hybrid DFT (HSE06) run on MnIBr (P21/c) finished: theoretical smallest direct band-gap energy Eg,dir = 3.58 eV, theoretical Eg^SOC = 3.53 eV
r²SCAN+rVV10 run on SrSb2O4 (C2/m) finished: theoretical smallest direct band-gap energy Eg,dir = 3.52 eV, theoretical Eg^SOC = 3.27 eV